[hybrid DFT (HSE06)] lizardite Mg3Si2O5(OH)4 in P63cm, #185: computed band-gap energy = 6.28 eV
[hybrid DFT (HSE06)] tetragonal Cs3PbCl7 in P4/mbm, #127: computed band-gap energy = 2.04 eV
[DFT (r2SCAN)] Rb2LiIrI6 in P-3m1, at 4 GPa: computed band-gap energy = 1.41 eV
[hybrid DFT (HSE06)] trigonal Rb2GdTmS4 in P-3m1, #164 (remark: 4f levels left out): computed band-gap energy = 3.25 eV